Calculated properties

Within r2SCAN, a film of Ti2Pd on AlP(110) is found to have a γ_int of 0.35 J/m2.
LuSi on Si(001) was studied in r2SCAN, where its γ_int equals 1.15 J/m2.
a film of Pt3Ga on ZnO(000-1) was studied in r2SCAN, where its γ_int equals 1.40 J/m2.
Within r2SCAN, a film of Hf2Ni on Si(110) is found to have a γ_int of -0.47 J/m2.
Within r2SCAN, a film of ZrSi on InP(100) is found to have a γ_int of 0.256 J/m2.
a film of Hf2Pd on H-terminated diamond(100) was studied in r2SCAN, where its γ_int equals 1.48 J/m2.
a film of TaNi3 on BeTe(110) was studied in r2SCAN, where its γ_int equals 1.16 J/m2.
Within r2SCAN, a film of Pt3Zn on 4H-SiC(000-1) is found to have a γ_int of -0.65 J/m2.
NbPd3 on ZnO(10-10) was studied in r2SCAN, where its γ_int equals 0.81 J/m2.
a film of α-FeSi2 on AlAs(001) was studied in r2SCAN, where its γ_int equals 2.41 J/m2.
NiGa on InGaP2(110) was studied in r2SCAN, where its γ_int equals 0.83 J/m2.
a film of AuGa on Ge(110) was studied in r2SCAN, where its γ_int equals 0.64 J/m2.
a film of Nb5Si3 on Si(111), with segregated P was studied in r2SCAN, where its γ_int equals 1.12 J/m2.
a film of ScPd on AlN(000-1) was studied in r2SCAN, where its γ_int equals 1.47 J/m2.
Within r2SCAN, a film of TiAl2 on CdTe(110) is found to have a γ_int of 1.10 J/m2.
a film of ZrNi on 3C-SiC(100) was studied in r2SCAN, where its γ_int equals 1.54 J/m2.